DFT results

tetragonal intermetallic Tm3Al2 (space group No. 136) was studied in r2SCAN meta-GGA, where its net non-4f magnetic moment equals 0.00 μB per formula unit.